Crystal & Symmetry & experiment & Theory & Result \\
\hline
triclinic C$_{14}$H$_6$N$_2$O$_4$ & No. 2 & - & r2SCAN+rVV10 & energy above hull (E$_{hull}$) 167 meV per atom; cohesive energy 5.81 eV per atom; mass density 1.77 g/cm^3 \\
C12H4Cl4S4 & P21/c & - & r2SCAN+rVV10 & energy above hull (E$_{hull}$) 248 meV per atom; cohesive energy 4.94 eV per atom; mass density 2.00 g/cm^3 \\
LiNbO3-type TiMnO$_3$ & - & density = 4.68 g/cm³ (LiNbO3 structure (TiMnO3-II)) & r2SCAN+U & energy above hull (E$_{hull}$) 37 meV per atom; mass density 4.65 g/cm^3 \\
Ba3Br5Cl & C2/c & - & r2SCAN+rVV10 & energy above hull (E$_{hull}$) 41 meV per atom; cohesive energy 4.32 eV per atom; mass density 4.26 g/cm^3 \\
Sr2CeO4 & Pbam & - & r2SCAN & energy above hull (E$_{hull}$) 0.0 meV per atom; cohesive energy 6.04 eV per atom; mass density 5.51 g/cm^3 \\
NiTa2Te2O10 & P-1 & - & r2SCAN+U & energy above hull (E$_{hull}$) 24 meV per atom; mass density 7.35 g/cm^3; energy of formation including the spin-orbit interaction -2.115 eV per atom \\
C5H8N2O3 & P21 & - & r2SCAN+rVV10 & energy above hull (E$_{hull}$) 165 meV per atom; cohesive energy 4.65 eV per atom; mass density 1.64 g/cm^3 \\
Ca2MnGaS5 & Cmc21 & - & r2SCAN & energy above hull (E$_{hull}$) 70 meV per atom; cohesive energy 4.30 eV per atom; mass density 3.22 g/cm^3 \\
monoclinic NpMg$_2$Na$_3$S$_6$ & No. 12 & - & r2SCAN & energy above hull (E$_{hull}$) 19 meV per atom; cohesive energy 3.97 eV per atom; mass density 3.67 g/cm^3; energy of formation including the spin-orbit interaction -1.584 eV per atom \\
IrCl6F2 & P21/c & - & r2SCAN+rVV10 & energy above hull (E$_{hull}$) 54 meV per atom; cohesive energy 2.61 eV per atom; mass density 3.79 g/cm^3; energy of formation including the spin-orbit interaction -0.705 eV per atom; spin-orbit-corrected cohesive energy E$_{coh}$ 2.51 eV per atom \\
BaTeO3 & P21/c & - & r2SCAN & energy above hull (E$_{hull}$) 7 meV per atom; cohesive energy 4.66 eV per atom; mass density 5.29 g/cm^3; energy of formation including the spin-orbit interaction -2.080 eV per atom \\
trigonal ThNaKF$_6$ & No. 147 & density = 4.985 g/cm³ (single crystal, calculated from X-ray cell, X-ray diffraction) & r2SCAN & energy above hull (E$_{hull}$) 0.0 meV per atom; cohesive energy 5.33 eV per atom; mass density 5.03 g/cm^3; energy of formation including the spin-orbit interaction -3.872 eV per atom \\
monoclinic YbNa$_3$Br$_6$ & No. 5 & - & r2SCAN+rVV10 & energy above hull (E$_{hull}$) 7 meV per atom; cohesive energy 3.27 eV per atom; mass density 4.05 g/cm^3; energy of formation including the spin-orbit interaction -1.824 eV per atom \\
FrBrCl3 & P1 & - & r2SCAN+rVV10 & energy above hull (E$_{hull}$) 28 meV per atom; mass density 3.85 g/cm^3; energy of formation including the spin-orbit interaction -1.060 eV per atom \\
monoclinic C$_{24}$H$_{26}$Cl$_{14}$N$_4$Si & No. 12 & - & r2SCAN+rVV10 & energy above hull (E$_{hull}$) 312 meV per atom; cohesive energy 4.35 eV per atom; mass density 1.62 g/cm^3 \\
orthorhombic TiF$_3$ & No. 65 & TiF3 (hexagonal, R-3c): density = 2.98 g/cm³ (298 K) & r2SCAN+U & energy above hull (E$_{hull}$) 19 meV per atom; mass density 2.83 g/cm^3 \\